Calculated properties

| Compound | Space group | Method | Result |
|---|---|---|---|
| CuNi3 | Imm2 | r2SCAN | mean Bader basin volume V_Bader of Ni 10.8 Å3; mean Bader basin volume V_Bader of Cu 10.5 Å3 |
| CeCaTl2S4 | P2/m | r2SCAN+rVV10 | mean Bader basin volume V_Bader of Tl 29.9 Å3; mean Bader basin volume V_Bader of Ca 13.4 Å3; mean Bader basin volume V_Bader of Ce 18.6 Å3; mean Bader basin volume V_Bader of S 29.9 Å3 |
| Zn6Pd4Sr | P-6m2 | r2SCAN | mean Bader basin volume V_Bader of Sr 18.3 Å3; mean Bader basin volume V_Bader of Pd 20.4 Å3; mean Bader basin volume V_Bader of Zn 14.4 Å3 |
| Al10Cu2Ca | Fmmm | r2SCAN | mean Bader basin volume V_Bader of Ca 14.0 Å3; mean Bader basin volume V_Bader of Cu 18.8 Å3; mean Bader basin volume V_Bader of Al 16.3 Å3 |
| Ta2Ni7 | C2/m | r2SCAN | mean Bader basin volume V_Bader of Ta 13.3 Å3; mean Bader basin volume V_Bader of Ni 11.4 Å3 |
| La2C2Te | C2/c | r2SCAN | mean Bader basin volume V_Bader of La 22.7 Å3; mean Bader basin volume V_Bader of C 15.9 Å3; mean Bader basin volume V_Bader of Te 42.9 Å3 |
| NaMo2O13P3 | P21/c | r2SCAN+U | mean Bader basin volume V_Bader of Na 9.2 Å3; mean Bader basin volume V_Bader of Mo 9.8 Å3; mean Bader basin volume V_Bader of P 2.8 Å3; mean Bader basin volume V_Bader of O 16.1 Å3 |
| Ru5V2P | Pbam | r2SCAN | mean Bader basin volume V_Bader of V 8.8 Å3; mean Bader basin volume V_Bader of Ru 14.9 Å3; mean Bader basin volume V_Bader of P 12.2 Å3 |